* WSeS on PtTeS: r2SCAN+rVV10 binding energy 16.41 meV/Å², spacing 3.283 Å, interface dipole -0.141 eV
* monoclinic Sc₆Ir₂O (P2₁/c, No. 14): r²SCAN (remark: metallic, and in good metals electrons carry most of the heat) electronic thermal conductivity by Wiedemann Franz at 300 K 3.2 W/(m K), bulk over shear modulus 2.72, longitudinal sound speed 4.64 km/s, transverse sound speed 2.30 km/s, mean sound speed 2.58 km/s, Debye temperature 290 K, minimum lattice thermal conductivity 0.73 W/(m K)
* tetragonal iron monoxide (FeO) (I-4m2, No. 119): r2SCAN+U (remark: not an altermagnet) spin polarisation of a current along its best direction 0.00 %, largest altermagnetic splitting 0.00 eV, mean altermagnetic splitting 0.000 eV
* monoclinic dibarium magnesium disilicate (Ba₂MgSi₂O₇) (C2/c, No. 15), F at the O position, 8f (0.11, 0.13, 0.13), growth conditions giving the lowest defect formation energy: r2SCAN with HSE06 band edges formation energy with Fermi level at valence band top (charge +1) -3.12 eV, formation energy with Fermi level at valence band top (charge -1) 7.08 eV
* orthorhombic La₂Ga₃Si (Fmmm, No. 69): r²SCAN electrons per atom (filled shells, Ga 4p) 2.2, band centre from the Fermi level (filled shells, Ga 4p) -2.72 eV, electrons per atom (filled shells, Si 3p) 2.8, band centre from the Fermi level (filled shells, Si 3p) -3.00 eV
* monoclinic MgZn₂Ti₃O₈ (C2/m, No. 12): r2SCAN+U elastic constant (C46) 12.1 GPa
* triclinic ZnIn₂Te₂S₂ (P1, No. 1), electron transport: r2SCAN + spin-orbit coupling Seebeck coefficient at 600 K (doping 1e+18 per cm³) -369 μV/K, Seebeck coefficient at 600 K (doping 1e+19 per cm³) -185 μV/K, Seebeck coefficient at 600 K (doping 1e+20 per cm³) -93 μV/K
* hexagonal Mo₄Mn₃ (P6/mmm, No. 191): r²SCAN formation energy 0.11 eV per atom
* orthorhombic Pd₇Al₂Si₂ (Imm2, No. 44): r²SCAN nearest neighbours (Pd–Si) 2.36 Å, nearest neighbours (Pd–Al) 2.44 Å
* trigonal FeGaIrO₆ (P-31c, No. 163), at T = 600 K: r2SCAN+U cubic forces at classical thermal displacements percent of harmonic 20, four phonon percent of heat carrying phonons scattering 8, tunnelling percent of conductivity 15
* Ag2CdSiSSe3 (Cm), +2% biaxial strain in the (001) plane: r²SCAN (remark: without LO-TO splitting) highest zone-center phonon frequency 464 cm⁻¹
* ThPt (Cmcm): r²SCAN mean Bader charge (Th) 1.81 e, mean Bader charge (Pt) -1.81 e